First-principles data

Formula  Method  Work of separation per unit area [J/m2]  Minimum interfacial distance [Å]  Dipole potential step across the interface [eV]
rhombohedral RbSmO₂(0001)/hexagonal MoTe₂(0001)  r2SCAN+rVV10  0.288  3.95  -2.53
rhombohedral ZnTiO₃(101̄4)/orthorhombic GdAlO₃(100)  r2SCAN+rVV10  2.13  1.93  0.207